tetragonal CaIrSi3 (space group I4mm)
functional: PET-OMAD, quasi-harmonic to first order (on a structure that the potential relaxed and DFT didn't)
average linear thermal expansion coefficient at 300 K (machine-learning potential): 14.7 10⁻⁶/K
mean linear thermal expansion coefficient from 300 to 1000 K predicted by a machine-learning potential: 15.8 10⁻⁶/K
Grüneisen γ (300 K, ML potential): 2.19
a-axis CTE at 300 K (MLIP): 17.6 10⁻⁶/K
b-axis CTE at 300 K (ML potential): 17.6 10⁻⁶/K
thermal expansion coefficient along the c axis at 300 K from a machine-learned potential: 9.0 10⁻⁶/K

cubic KGdAg4 (space group F-43m)
functional: DFT (r2SCAN)
density ρ: 7.70 g/cm^3
energy above the lowest-energy combination of other phases: 181 meV per atom
atomisation energy per atom: 2.68 eV per atom
Fermi-level density of states: 0.65 per eV per atom

hexagonal NbIrAl (space group P-62m)
functional: DFT (r2SCAN)
net magnetic moment μ: 0.00 μ_B/atom

orthorhombic KCaF3 (space group Pnma)
functional: r2SCAN+rVV10
density ρ: 2.78 g/cm^3
energy above the lowest-energy combination of other phases: 8 meV per atom
atomisation energy per atom: 4.91 eV per atom
measured: KCaF3 (Pnma): density = 2.67 g/cm³ (single crystal, laser host, lightly Yb-doped)